Task: estimate the r²SCAN result for chalcopyrite LiGaSe2.
Answer: unit cell volume (Z = 4) 373.4 Å³

Task: estimate the vdW-DF2 result for CaCu5-type LaNi5.
Answer: unit-cell volume (6 atoms) 93.90 Å³